Computed values

Q: What does a fit to the RPA's screening (on r2SCAN's bands) give for orthorhombic Ag5AsCl2S4 (Amm2)?
A: The range-separation parameter μ is 1.29 Å⁻¹.

Q: What does a fit to the RPA's screening (on r2SCAN's bands) give for SrBeSiO4 (I-4)?
A: The range-separation parameter μ is 1.43 Å⁻¹.

Q: What does a fit to the RPA's screening (on r2SCAN's bands) give for tetragonal ClCsF (I4/mmm)?
A: The range-separation parameter μ is 1.24 Å⁻¹.

Task: estimate the a fit to the RPA's screening (on r2SCAN's bands) result for tetragonal H4K2Pt (I4/mmm).
Answer: range-separation parameter μ 1.20 Å⁻¹

Task: estimate the a fit to the RPA's screening (on r2SCAN's bands) result for perovskite LuGaO3 (Pnma).
Answer: range-separation parameter μ 1.51 Å⁻¹

Task: estimate the a fit to the RPA's screening (on r2SCAN's bands) result for tetragonal ordered Mg0.5Hg0.5Se (P-4m2).
Answer: range-separation parameter μ 1.15 Å⁻¹

Q: What does a fit to the RPA's screening (on r2SCAN's bands) give for hexagonal CaLiP (P63/mmc)?
A: The range-separation parameter μ is 1.21 Å⁻¹.

Task: estimate the a fit to the RPA's screening (on r2SCAN's bands) result for Ba3Se2Cl2 (R-3m).
Answer: range-separation parameter μ 1.19 Å⁻¹

Q: What does a fit to the RPA's screening (on r2SCAN's bands) give for monoclinic BiCsS4Si (P21/c)?
A: The range-separation parameter μ is 1.19 Å⁻¹.

Q: What does a fit to the RPA's screening (on r2SCAN's bands) give for orthorhombic Ba2BiInS5 (Cmc21)?
A: The range-separation parameter μ is 1.24 Å⁻¹.

Task: estimate the a fit to the RPA's screening (on r2SCAN's bands) result for CsZnAs (P63/mmc).
Answer: range-separation parameter μ 1.14 Å⁻¹

Task: estimate the a fit to the RPA's screening (on r2SCAN's bands) result for Ca3Mg3N4 (P3m1).
Answer: range-separation parameter μ 1.30 Å⁻¹

Task: estimate the a fit to the RPA's screening (on r2SCAN's bands) result for tetragonal HgLi2SnTe4 (I-4).
Answer: range-separation parameter μ 1.08 Å⁻¹

Q: What does a fit to the RPA's screening (on r2SCAN's bands) give for tetragonal bismuth orthoarsenate (I41/amd)?
A: The range-separation parameter μ is 1.31 Å⁻¹.

Task: estimate the a fit to the RPA's screening (on r2SCAN's bands) result for orthorhombic lithium tetrahydridoborate (Pmn21).
Answer: range-separation parameter μ 1.22 Å⁻¹

Task: estimate the a fit to the RPA's screening (on r2SCAN's bands) result for rhombohedral CdCl3Na (R-3).
Answer: range-separation parameter μ 1.27 Å⁻¹

Q: What does a fit to the RPA's screening (on r2SCAN's bands) give for tetragonal lead tetrafluoroberyllate (I-42m)?
A: The range-separation parameter μ is 1.34 Å⁻¹.

Task: estimate the a fit to the RPA's screening (on r2SCAN's bands) result for pyrite-type magnesium ditelluride.
Answer: range-separation parameter μ 1.17 Å⁻¹

Q: What does a fit to the RPA's screening (on r2SCAN's bands) give for tetragonal AlNaS4Si (I-4)?
A: The range-separation parameter μ is 1.19 Å⁻¹.

Task: estimate the a fit to the RPA's screening (on r2SCAN's bands) result for orthorhombic thallium(III) oxychloride (Pmmn).
Answer: range-separation parameter μ 1.23 Å⁻¹

Q: What does a fit to the RPA's screening (on r2SCAN's bands) give for B2 thallous chloride?
A: The range-separation parameter μ is 1.23 Å⁻¹.

Q: What does a fit to the RPA's screening (on r2SCAN's bands) give for tetragonal lead bismuth oxybromide (P4/mmm)?
A: The range-separation parameter μ is 1.27 Å⁻¹.

Q: What does a fit to the RPA's screening (on r2SCAN's bands) give for rhombohedral Ag3As2K2Rb (R-3m)?
A: The range-separation parameter μ is 1.16 Å⁻¹.

Q: What does a fit to the RPA's screening (on r2SCAN's bands) give for triclinic ordered GaPSe0.75S3.25 (P1)?
A: The range-separation parameter μ is 1.24 Å⁻¹.

Task: estimate the a fit to the RPA's screening (on r2SCAN's bands) result for orthorhombic Br2InTl (Pmmn).
Answer: range-separation parameter μ 1.14 Å⁻¹

Task: estimate the a fit to the RPA's screening (on r2SCAN's bands) result for orthorhombic Ba2Sb2Zn (Ibam).
Answer: range-separation parameter μ 1.14 Å⁻¹

Q: What does a fit to the RPA's screening (on r2SCAN's bands) give for rhombohedral H6K4Mg (R-3c)?
A: The range-separation parameter μ is 1.17 Å⁻¹.

Q: What does a fit to the RPA's screening (on r2SCAN's bands) give for rhombohedral ordered K0.5Na0.5NbO3 (R3)?
A: The range-separation parameter μ is 1.37 Å⁻¹.

Q: What does a fit to the RPA's screening (on r2SCAN's bands) give for triclinic BeGe2S6Sr (P1)?
A: The range-separation parameter μ is 1.26 Å⁻¹.

Task: estimate the a fit to the RPA's screening (on r2SCAN's bands) result for HgZnSeS (P3m1).
Answer: range-separation parameter μ 1.22 Å⁻¹